First-principles data

1. potassium bismuth ruthenium oxide K2BiRuO6 [Fm-3m, No. 225]: PBEsol cell volume 583.1 Å³, number of formula units Z 4
2. magnesium cadmium telluride MgCd3Te4 [Amm2, No. 38]: r2SCAN cell volume (16 atoms) 558.0 Å³, volume per atom 34.88 Å³
3. GeBi2Se2Te2 [Imm2, No. 44]: PBEsol cell volume (Z = 2) 420.9 Å³
4. scandium gallium bismuth oxide ScGaBi2O6 [R3, No. 146]: MACE-MPA-0 (machine-learned potential) cell volume (hexagonal axes, 30 atoms) 404.3 Å³, volume per atom 13.48 Å³
5. sodium orthoantimonate (Na3SbO4) [P-43n, No. 218]: r2SCAN+rVV10 cell volume 233.6 Å³, number of formula units Z 2
6. CuSbSn [P4/nmm, No. 129]: PBEsol cell volume (Z = 2) 134.3 Å³
7. Ba2SnTiO6 [Amm2]: r2SCAN cell volume 272.6 Å³, number of atoms in the cell 20
8. niobium tungsten silicide Nb5WSi4 [P4/mmm, No. 123]: r2SCAN cell volume 158.2 Å³, number of formula units Z 1
9. Sr4MgIn3 [R-3m]: PET-MAD-S 1.6 (machine-learned potential) cell volume (hexagonal axes, Z = 3) 815.9 Å³
10. Al4PBiSb2 [I-42m, No. 121]: r2SCAN cell volume 881.8 Å³, number of atoms in the cell 32
11. ilmenite-type zinc metatitanate: vdW-DF3-opt2 cell volume (hexagonal axes) 311.4 Å³, number of formula units Z 6, volume per atom 10.38 Å³
12. oldhamite (calcium sulfide): HSE06 cell volume 184.8 Å³, number of formula units Z 4, volume per atom 23.10 Å³
13. Mg4Ag4Zn3 [I4/mmm]: r2SCAN cell volume (Z = 2) 377.1 Å³
14. YbFeON [Pca21, No. 29]: r2SCAN cell volume 219.2 Å³, number of atoms in the cell 16, volume per atom 13.70 Å³
15. GeSi2O6 [C222, No. 21]: r2SCAN cell volume (18 atoms) 260.7 Å³
16. Nb4Mo2SiGe3 [Amm2]: PBEsol cell volume 314.3 Å³, number of formula units Z 2, volume per atom 15.71 Å³
17. LiBaSr3B3N6 [R-3m]: r2SCAN cell volume (hexagonal axes) 643.3 Å³, number of formula units Z 3, volume per atom 15.32 Å³
18. face-centered cubic silver: HSEsol+SOC cell volume 67.30 Å³, number of atoms in the cell 4, volume per atom 16.83 Å³
19. half-Heusler ZrRuSb: PBEsol cell volume 246.5 Å³, number of atoms in the cell 12, volume per atom 20.54 Å³
20. potassium tungsten nitride KW7N12 [P-31m, No. 162]: BEEF-vdW cell volume (20 atoms) 267.4 Å³
21. MgHg5Se4Te2 [P3m1]: PET-OMat-S (machine-learned potential) cell volume 386.5 Å³, number of atoms in the cell 12
22. yttrium aluminum selenide Y2Al2Se [R-3m, No. 166]: TM cell volume (hexagonal axes, Z = 3) 339.5 Å³
23. cadmium silver scandium telluride CdAgScTe3 [P1, No. 1]: PET-OMat-S (machine-learned potential) cell volume (6 atoms) 211.2 Å³, volume per atom 35.19 Å³
24. lanthanum tantalate (LaTaO4) [P-4m2, No. 115]: r2SCAN cell volume 75.36 Å³, number of atoms in the cell 6, volume per atom 12.56 Å³
25. MgHgTeSe [Cm, No. 8]: PET-MAD-S 1.6 (machine-learned potential) cell volume 496.7 Å³, number of formula units Z 4
26. indium gallium phosphide In2Ga3P5 [Cm, No. 8]: PET-MAD-S 1.6 (machine-learned potential) cell volume 445.8 Å³, number of formula units Z 2, volume per atom 22.29 Å³
27. AgAu4Sn [F-43m]: r2SCAN cell volume 474.3 Å³, number of formula units Z 4
28. strontium cadmium oxide SrCdO2 [R-3m, No. 166]: vdW-DF2 cell volume (hexagonal axes, Z = 3) 195.4 Å³, volume per atom 16.28 Å³
29. MgTlO6Br [P312, No. 149]: PBEsol cell volume 104.3 Å³, number of atoms in the cell 9, volume per atom 11.59 Å³
30. Li2PbNb2O7 [I4/mmm]: PBEsol cell volume (Z = 2) 281.9 Å³
31. InGa5As2PSb3 [Cm, No. 8]: SevenNet-l3i5 (machine-learned potential) cell volume 643.8 Å³, number of atoms in the cell 24
32. Ag2ZnSiS2Se2 [Fmm2, No. 42]: LDA cell volume (Z = 4) 679.8 Å³, volume per atom 21.24 Å³